Calculated properties

Calculations on Mo5Ta (space group Cmmm) (at 15 GPa) with HSEsol yield a density of electronic states g(E) within roughly 0.2 eV on either side of the Fermi level of 0.408 states/eV per atom. Calculations on a N–vacancy defect pair (N_O–Va_La) in hexagonal La2O3 (space group P-3m1) with PBE0 yield a (+/2+) charge transition level above the VBM of 2.80 eV and a (4−/3−) charge transition level above the VBM of 3.46 eV. With r2SCAN meta-GGA, we obtain for ZnGeO3 (space group Pca21) (temperature: 300) a κ_ph ∥ c (300 K, BTE, r2SCAN) of 5.31 W/mK. Calculations on Zr3Cu2Zn (space group P4/mmm) with r2SCAN meta-GGA yield a Zr 4d projected DOS at the Fermi level (states/eV per Zr atom) of 1.02, a Cu 3d projected DOS at the Fermi level (states/eV per Cu atom) of 0.15 and a Zn 3d projected DOS at the Fermi level (states/eV per Zn atom) of 0.010. Calculations on a Li(111)/YH2(111) junction with r2SCAN+rVV10 yield an interfacial work of separation of 0.898 J m⁻², a minimum atom–atom distance between film and substrate of 1.78 Å and a work function of Li minus that of YH2 of -0.0128 eV. Calculations on Y6N3S2O (space group C2/m) with HSE12s+SOC yield a density of electronic states g(E) within roughly 0.4 eV on either side of the Fermi level of 0.241 states/eV per atom. With r2SCAN+rVV10, we obtain for SnTlAsSe3 (space group P21/m) an average net Bader charge per Tl atom of 0.54 e, an average net Bader charge per Sn atom of 0.88 e, an average net Bader charge per As atom of 0.64 e and an average net Bader charge per Se atom of -0.69 e. Calculations on CaMgSe2 (space group R-3m) with r2SCAN shifted to the HSE06 gap yield an E_onset (direct absorption, α = 1/μm) of 3.72 eV, a calculated excess of the optical onset over the energy gap of 0.36 eV, an E_onset (direct absorption, α = 10/μm) of 4.27 eV, a 589 nm absorption coefficient due to k-conserving transitions of 0.00 per μm and a maximum theoretical PV efficiency for a 0.5-micrometer-thick absorber (direct absorption only) of 0.5 %. Calculations on the (100) Ba14Li5Na11N6 surface (space group F-43m) (terminated by 2 Na, with 2 Li, Ba, 4 Na and 2 Li beneath) with r2SCAN meta-GGA yield a work function Φ of 2.61 eV. With r2SCAN+rVV10, we obtain for KFr2SbI6 (space group Fm-3m) a distance to the convex hull of 59 meV per atom, a calculated density of 4.63 g/cc and an E_form (SOC) of -1.152 eV per atom. Calculations on RuCuLa2O6 (space group P-1) with r2SCAN+U yield a Cu quadrupolar coupling constant C_Q (absolute value) of 82.0 MHz, a highest pure quadrupole resonance frequency of copper of 42.5 MHz, a V_zz at the Ru nucleus of 13.7 ×10²¹ V/m², a quadrupole asymmetry parameter for ruthenium of 0.17, a Ru quadrupolar coupling constant C_Q (absolute value) of 153 MHz and a highest pure quadrupole resonance frequency of ruthenium of 45.5 MHz. Calculations on C10H13Cl3CoN4 (space group Cc) with r2SCAN+rVV10 yield an electron effective mass along a of 9.3 m0, a conduction-band effective mass normal to the (001) plane of 20 m0 and a conduction-band effective mass along b of 22 m0. With r2SCAN meta-GGA, we obtain for PbTlCaNa (space group F-43m) a Re(ε) at 633 nm of -18 and an imaginary dielectric function ε_2(633 nm) of 4.9. With r2SCAN+rVV10, we obtain for an IrSi(101)/RuAl(100) junction an interfacial work of separation of 5.23 J m⁻², a minimum atom–atom distance between film and substrate of 2.24 Å and a work function of IrSi minus that of RuAl of 0.73 eV. With r2SCAN meta-GGA, we obtain for Bi3TeO7 (space group C2221) (remark: has imaginary modes; may be too low, without LO-TO splitting) a largest phonon frequency in the Brillouin zone of 598 cm^-1. With r2SCAN+rVV10, we obtain for a self-trapped hole (STH) in C12H12Br2CdN2O2 (space group P-1) a self-trapping energy of 0.23 eV, an E_t − E_v of 1.34 eV and a structural distortion energy ΔE_dist of 1.11 eV. Calculations on a ZnO(11-20)/LaYO3(110) junction with r2SCAN+rVV10 with HSE06 band edges yield a valence-band offset (ZnO minus LaYO3) of -0.06 eV and a conduction-band offset (ZnO minus LaYO3) of -3.90 eV. Calculations on Ga2SrTe4 (space group Cccm) (at 600 K) with r2SCAN+rVV10 yield a κ_L of 0.94 W/mK, a phonon thermal conductivity of the isotopically pure crystal of 0.95 W/mK, a κ_lat (grain size 100 nm) of 0.76 W/mK, a lattice component of thermal diffusivity of 0.75 mm²/s, a volumetric specific heat at constant volume of 1.25 MJ/(m³ K) and a heat-capacity-weighted anharmonic linewidth-to-frequency ratio in percent of 3.3. With HSE06 hybrid DFT, we obtain for Zn2AgMgSe4 (space group I-42m) a lowest q = 0 optical phonon frequency ν_opt (minus sign if imaginary) of 53.47 cm^-1. Calculations on Ba2Ge (space group Pnma) with HSE06 + SOC yield a Seebeck coefficient S_a of the undoped material at room temperature of -345 μV K⁻¹, a Seebeck coefficient S_a of the undoped material at 600 K of -151 μV K⁻¹, a Seebeck coefficient S_a of the undoped material at 900 K of -102 μV K⁻¹, a Seebeck tensor component S_bb at room temperature without doping of 78 μV K⁻¹ and a Seebeck tensor component S_bb at 600 K without doping of 49 μV K⁻¹. With r2SCAN meta-GGA, we obtain for FePSe (space group P21/c) (remark: without LO-TO splitting) a highest-frequency Γ mode without LO–TO splitting of 374 cm^-1. With r2SCAN with HSE06 band edges, we obtain for antisite S on the In sublattice (S_In) in CuAu-type InCuS2 a N_unpaired (q = 0) of 1 and a N_unpaired (q = -1) of 0.00. Calculations on Nb3SnS6 (space group P6322) with r2SCAN meta-GGA yield a resistivity ρ at 300 K of 75.0 μΩ cm. Calculations on PmNdPr2N4 (space group P2/m) with r2SCAN meta-GGA yield a ΔE_f of -1.56 eV per atom. With r2SCAN meta-GGA, we obtain for WThB4 (space group Cmmm) a mean imaginary dielectric constant ε₂ due to interband transitions at wavelengths of 800 to 2500 nm of 21. Calculations on Li2MgZnAs2 (space group P-4m2) with SCAN yield a mean atomic volume of 18.3 Å³/atom. Calculations on AuSr2LiO4 (space group P4/mmm) (+1% biaxial strain in the (001) plane) with r2SCAN meta-GGA yield a mean atomic volume of 14.2 Å³/atom. Calculations on Zr3PbO (space group Cmcm) with SevenNet-0 (machine-learned potential) yield a bulk modulus of 129 GPa. Calculations on IrRhSr2O6 (space group C2/m) with r2SCAN meta-GGA yield an elastic stiffness constant C44 of 69.0 GPa, an elastic stiffness constant C55 of 77.4 GPa, an elastic stiffness constant C66 of 89.8 GPa, an elastic stiffness constant C15 of 2.8 GPa, an elastic stiffness constant C25 of 3.1 GPa and an elastic stiffness constant C35 of 1.7 GPa. Calculations on RhPtTe4 (space group P2/m) with r2SCAN+rVV10 yield a mean atomic volume of 24.5 Å³/atom. With r2SCAN + SOC, we obtain for holes in MgZnSeS (space group R3m) a maximum power factor per unit relaxation time (PF/τ) for Seebeck magnitudes ≥ 100 μV/K at 600 K of 19 ×10¹⁰ W/(m K² s). Calculations on SnIn4Se8 (space group R3m) with r2SCAN+rVV10 yield a m_e* (∥ ab) of 0.083 m0 and an electron mass parallel to the c-axis of 0.10 m0.